Ba₆Au₃Zn (P2₁/m); r2SCAN; average net Bader charge per Ba atom 0.96 e; average net Bader charge per Au atom -1.50 e; average net Bader charge per Zn atom -1.29 e
V5MnFe6 (Cmmm); r2SCAN; average net Bader charge per V atom 0.82 e; average net Bader charge per Mn atom 0.13 e; average net Bader charge per Fe atom -0.70 e